Calculations on IrAl6Si2 in P-62m with HSE06 yield a theoretical energy band gap of 0.00 eV.
With r2SCAN+rVV10, we obtain for Ba$_2$CaPt$_4$Bi$_3$ in P$\bar{4}$m2 a barium 5p occupation number per atom of 6.0, a centroid of the occupied Ba 5p PDOS (E$_F$ = 0) of -13.80 eV, a platinum 5d occupation number per atom of 9.3, a centroid of the occupied Pt 5d PDOS (E$_F$ = 0) of -3.03 eV, a bismuth 6s occupation number per atom of 1.8 and a centroid of the occupied Bi 6s PDOS (E$_F$ = 0) of -11.40 eV.
Calculations on the Si$_{\mathrm{Mg}}$ defect in HT-clinoenstatite MgSiO$_3$ (4e site (0, 0.1, 0.25)) with r2SCAN with HSE06 band edges (remark: further charges may be stable) yield a ZPL position for hole capture by a center of charge +1 of 4.52 eV, a d$_{FC}$ (hole capture, initial charge state +1) of 2.42 eV, a mean energy of the phonons coupled to hole capture by a centre of charge +1 of 60 meV, a lower bound on the electron–phonon coupling strength (Huang–Rhys S) for hole capture at defect charge +1 of 40.7, a ΔE$_b$ (classical, nonradiative hole capture, q = +1) of 0.45 eV and an emission peak energy for radiative hole capture in charge state +1 of 2.09 eV.
Calculations on non-crystalline Si–B–O–N (26.8 at.% Si, 8.5 at.% B, 61.5 at.% O and 3.2 at.% N) with r2SCAN+rVV10 (remark: a learned potential made the glass) yield a vibrational specific heat (harmonic, T = 100 K) of 0.265 J/(g K), a vibrational specific heat (harmonic, T = 150 K) of 0.416 J/(g K), a vibrational specific heat (harmonic, T = 200 K) of 0.546 J/(g K), a vibrational specific heat (harmonic, T = 250 K) of 0.659 J/(g K), a vibrational specific heat (harmonic, T = 300 K) of 0.755 J/(g K) and a vibrational specific heat (harmonic, T = 400 K) of 0.906 J/(g K).
Calculations on C$_{13}$H$_{10}$BrNO in P2$_1$ with r2SCAN+rVV10 yield a conduction-band effective mass normal to the (001) plane of 2.6 m0, a m$_e$* along a of 3.7 m0 and an electron effective mass along [010] of 43 m0.
Calculations on Ba$_2$RhPd$_4$Sb$_3$ in P$\bar{4}$m2 with r2SCAN yield a principal EFG component V$_{zz}$ at the Ba site of -0.60 ×10²¹ V/m², a η of the EFG at Ba of 0.96, a magnitude of C$_Q$(Ba) of 3.42 MHz, a highest nuclear quadrupole resonance frequency of barium of 1.95 MHz, a principal EFG component V$_{zz}$ at the Rh site of 3.70 ×10²¹ V/m² and a η of the EFG at Rh of 0.00.
With r2SCAN, we obtain for Li$_5$TlO$_4$ in P4$_2$/nmc a hole eff. mass (ab plane) of 5.1 m0 and a hole eff. mass (c direction) of 3.7 m0.
With r2SCAN, we obtain for Au2Zn3 in Fdd2 a Bader volume averaged over Au sites of 20.1 Å^3 and a Bader volume averaged over Zn sites of 12.2 Å^3.
Calculations on CoNi$_5$ in P$\bar{6}$2m with PBEsol yield a density of states within about 0.2 eV of the Fermi energy of 1.509 states/eV per atom, a spin polarisation of the electronic states near the Fermi level of -79.40 % and a maximum spin magnetic moment on a single atom of 1.782 μB.
Calculations on SrNi$_2$As$_2$ in I4/mmm with the RPA on formation and cohesion (on r2SCAN's orbitals) (remark: from grey As) yield a RPA energy of formation ΔE$_f$ of -0.67 eV atom⁻¹.
With HSE06, we obtain for N diffusing interstitially in ordered zinc-blende Si$_{0.5}$Ge$_{0.5}$ in F$\bar{4}$3m (-1 charge state) an energy barrier for three-dimensional migration of 1.21 eV.
With HSE06, we obtain for the Ge$_{\mathrm{C}}$ defect (site 3 of 3) in Ti$_8$C$_5$ in R$\bar{3}$m (site fraction 1/10) a ΔE$_{sub}$ of 4.54 eV.
Calculations on CaPd$_3$B in P4mm with SevenNet-l3i5 (machine-learned potential) yield a min. optical phonon freq. at Γ (imag. as negative) of 91.97 1/cm.
Calculations on Ca$_4$PuS$_5$ in I4/mmm with r2SCAN yield a plutonium 6d occupation number per atom of 2.1, a plutonium 5f occupation number per atom of 5.6, a centroid of the occupied Pu 5f PDOS (E$_F$ = 0) of -0.75 eV, a sulfur 3p occupation number per atom of 5.2 and a centroid of the occupied S 3p PDOS (E$_F$ = 0) of -4.28 eV.
Calculations on C$_{14}$H$_{16}$CuN$_4$O$_5$ in P$\bar{1}$ with r2SCAN+rVV10 yield a principal EFG component V$_{zz}$ at the Cu site of -17.8 ×10²¹ V/m², a η of the EFG at Cu of 0.05, a magnitude of C$_Q$(Cu) of 94.7 MHz and a highest nuclear quadrupole resonance frequency of copper of 47.4 MHz.
Calculations on non-crystalline Si–B–Ba–O–N (34.8 at.% Si, 4.1 at.% B, 2.5 at.% Ba, 18.7 at.% O and 39.8 at.% N) with r2SCAN+rVV10 (remark: a learned potential made the glass) yield a mean Z*_B of 1.95 e, a mean Z*_Ba of 2.69 e, a mean Z*_N of -2.26 e, a mean Z*_O of -1.93 e and a mean Z*_Si of 3.18 e.
With r2SCAN+rVV10, we obtain for 1L SnO/TaN(100) (remark: the sheet didn't stay whole) a monolayer–substrate separation of 2.73 angstrom, a work function Φ of the contact of 3.10 eV and a vacuum level shift on adding the 2D layer of 0.801 eV.
Calculations on V3Cu in Cmmm with PBEsol+DMFT yield a max. long-lived d moment (PM state) of 0.243 μB, a largest equal-time local magnetic moment of any d shell of 1.919 μB and a ratio of the quasiparticle effective mass to the band mass of 1.276.
Calculations on amorphous Al47Hf20Zr19Si14 oxide with r2SCAN+rVV10 (remark: a learned potential made the glass; this method failed its lab check; its conductivities tend to be low) yield a harmonic Allen-Feldman heat conductivity at 300 K of 0.929 W/(m K) and a thermal diffusivity (300 K) of 0.383 mm²/s.
With r2SCAN+U, we obtain for Ca$_2$ZnMnO$_5$ in Cmc2$_1$ an energy above hull (E$_{hull}$) of 85 meV atom⁻¹ and a calculated density of 4.45 g cm⁻³.
With r2SCAN, we obtain for orthorhombic LaGaO$_3$ a minimum Ga–O interatomic distance of 1.98 angstrom and a minimum La–O interatomic distance of 2.41 angstrom.
Calculations on Ba$_3$In$_2$O$_5$Cl$_2$ in I4/mmm with r2SCAN yield a calculated density of 5.79 g cm⁻³, an energy relative to competing phases of -4 meV atom⁻¹ and a cohesive energy of 4.83 eV atom⁻¹.
Calculations on WRu$_3$Al$_2$ in P4/mmm ((100) plane strained biaxially by -2%) with HSE06 yield a density of states within about 0.2 eV of the Fermi energy of 0.287 states/eV per atom and an average in-plane stress (tensile positive) of -8.430 GPa.
With r2SCAN, we obtain for KNaSmNbO$_5$ in P4/nmm a theoretical width of the largest electronic gap close to E$_F$ of 1.609 eV and a theoretical HOMO-LUMO gap of 0.000 eV.